Computed values

[PBEsol] In1 Ni2 O6 Sb1 [R3], under biaxial strain of -2% in the (0001) plane: ε_zz (z normal to the (0001) plane) = 2.359 %
[r2SCAN] Au1 Ge1 La1 [P63mc], under biaxial strain of -1.5% in the (0001) plane: ε_zz (z normal to the (0001) plane) = 2.143 %
[PBEsol] zinc germanium nitride [R-3m], under biaxial strain of -1% in the (0001) plane: ε_zz (z normal to the (0001) plane) = 0.451 %
[PBE] Na1 P1 Sr1 [P-62m], under biaxial strain of +1% in the (0001) plane: ε_zz (z normal to the (0001) plane) = -0.454 %
[PBEsol] wurtzite zinc telluride [P63mc], under biaxial strain of -2.4% in the (0001) plane: ε_zz (z normal to the (0001) plane) = 1.360 %
[PBEsol] BeZnSeTe [P3m1], -0.5% biaxial strain in the (0001) plane: ε_zz (z normal to the (0001) plane) = 0.232 %
[PBE+D3(BJ)] 2H-tin disulfide [P-3m1], under biaxial strain of -1% in the (0001) plane: ε_zz (z normal to the (0001) plane) = 0.889 %
[rev-vdW-DF2] carbon [R-3m], under biaxial strain of -3% in the (0001) plane: ε_zz (z normal to the (0001) plane) = -0.825 %
[PBEsol] zincite (zinc oxide), under biaxial strain of +2.4% in the (0001) plane: ε_zz (z normal to the (0001) plane) = -2.601 %
[PBEsol] delafossite cuprous aluminate [R-3m], under biaxial strain of -3% in the (0001) plane: ε_zz (z normal to the (0001) plane) = 0.957 %
[PBEsol] As2 K4 Zn1 [R-3m], under biaxial strain of -1% in the (0001) plane: ε_zz (z normal to the (0001) plane) = 0.361 %
[PBEsol] wurtzite zinc sulphide [P63mc], under biaxial strain of +2% in the (0001) plane: ε_zz (z normal to the (0001) plane) = -1.215 %